Within r²SCAN, SnB₅O₇F₃ [Cmc2₁] (remark: without LO-TO splitting) is found to have a maximum zone-center phonon frequency (no LO-TO splitting) of 1478 1/cm.
Within r2SCAN with HSE06 band edges, a H interstitial (Hᵢ) in CsRb₂CdH₅ [I4/mcm] (in equilibrium with the phases into which the crystal would decompose) is found to have a defect formation energy at mid-gap of 0.71 eV.
Within r2SCAN+rVV10 with HSE06 band edges, interstitial H in Cs3Pr2PmS6 [C2/m] (remark: 4f levels left out) is found to have an E(+/-) - E_VBM of 2.07 eV and an E_CBM - E(+/-) of 0.93 eV.
Sr2AuGe [P21/m] was studied in r²SCAN, where its g(E_F) equals 0.54 per eV per atom.
Ge₇Si₉ [Pm] was studied in r²SCAN, where its formation energy equals 0.01 eV atom⁻¹.
Within r²SCAN, RbAcRhO₃ [C2/m] is found to have a calculated energy band gap of 0.00 eV.
Within GGA-PBEsol, BaMgPd₂Ag₂ [P3̄m1] is found to have a formation energy of -0.27 eV atom⁻¹.
BaCaCuF₇ [P2₁/c] was studied in r²SCAN, where its rate of change of the band gap with pressure equals -18.4 meV/GPa, its calculated band-gap deformation potential dE_g/d ln V equals 1.09 eV, its calculated direct band gap deformation potential ∂E_g,dir/∂ln V equals 0.69 eV, its d ln M/d ln V equals 0.04 and its hydrostatic bulk modulus equals 59.0 GPa.
Y₂Au₇Al₁₂ [P3̄] was studied in r²SCAN, where its principal component of the electric field gradient at the yttrium site equals -4.97 ×10²¹ V/m² and its asymmetry parameter of the electric field gradient at Y equals 0.00.
RbKAgO(NO₃) [P2] was studied in r²SCAN, where its magnetic moment equals 0.00 μ_B/atom.
NdEr₃S₆ [P2₁/m] (at 600 K) was studied in r²SCAN, where its wavenumber below which modes carry 50% of the heat in a polycrystal with 100 nm grains equals 54 1/cm and its wavenumber below which modes carry 90% of the heat in a polycrystal with 100 nm grains equals 111 1/cm.
Within PET-MAD-S 1.6 (machine-learned potential), Li₅Br₄F [R3̄m] is found to have a formation energy of -2.00 eV atom⁻¹.